Simulation summary

I41md NbAs(101) on Pnma SrCaSn(101) by r2SCAN+rVV10 with HSE06 band edges (remark: this method failed a lab check: a barrier's change between two metals on one substrate) → electron barrier 0.108 eV, hole barrier 0.511 eV
ScSe–4H-SiC (000$\bar{1}$) interface by r2SCAN with HSE06 band edges (remark: this method failed its lab check) → electron barrier 2.15 eV, hole barrier 0.99 eV
amorphous Be0.6Hf0.4O1.4 on Ge by r2SCAN with hybrid band edges (remark: a learned potential made the glass; this method failed its lab check) → electron barrier 3.262 eV, hole barrier 3.072 eV
hexagonal C (0001)/rhombohedral NaInS$_{2}$ (10$\bar{1}$4) by r2SCAN+rVV10 with HSE06 band edges (remark: this method failed a lab check: a barrier's change between two metals on one substrate) → electron barrier 1.43 eV, hole barrier 1.37 eV
Cu(001) on TiO2(101) (rutile structure) by r2SCAN+rVV10 with HSE06 band edges → electron barrier 0.420 eV
hexagonal Zr (10$\bar{1}$0)/orthorhombic Cu$_{2}$CdSiS$_{4}$ (110) by r2SCAN+rVV10 with HSE06 band edges (remark: this method failed a lab check: a barrier's change between two metals on one substrate) → electron barrier 0.68 eV, hole barrier 1.68 eV
NiSi$_{2}$–CdS (10$\bar{1}$0) interface by r2SCAN with HSE06 band edges (remark: this method failed a lab check: a barrier's change between two contacts on one III–V crystal; this method failed a lab check: a barrier's change between two nitrides or other such compounds on Si or Ge) → electron barrier 0.42 eV, hole barrier 1.74 eV
tetragonal Ta$_{2}$Ni (110)/tetragonal ZrSiO$_{4}$ (110) by r2SCAN+rVV10 with HSE06 band edges (remark: this method failed a lab check: a barrier's change between two metals on one substrate) → electron barrier 1.51 eV, hole barrier 4.98 eV
cubic Fe$_{3}$Al (111)/hexagonal MoS$_{2}$ (0001) by r2SCAN+rVV10 with HSE06 band edges (remark: this method failed a lab check: a barrier's change between two metals on one substrate) → electron barrier 0.607 eV, hole barrier 0.839 eV
Im-3m Na(100) on F-43m GaN(110) by r2SCAN+rVV10 with HSE06 band edges (remark: this method failed a lab check: a barrier's change between two metals on one substrate) → electron barrier 0.670 eV, hole barrier 2.33 eV
hexagonal Tb (0001)/trigonal CuScS$_{2}$ (11$\bar{2}$0) by r2SCAN+rVV10 with HSE06 band edges (remark: this method failed a lab check: a barrier's change between two metals on one substrate; 4f levels left out) → electron barrier 0.37 eV, hole barrier 1.48 eV
cubic Rh (100)/tetragonal SnO (001) by r2SCAN+rVV10 with HSE06 band edges (remark: this method failed a lab check: a barrier's change between two metals on one substrate) → electron barrier 0.207 eV, hole barrier 0.0355 eV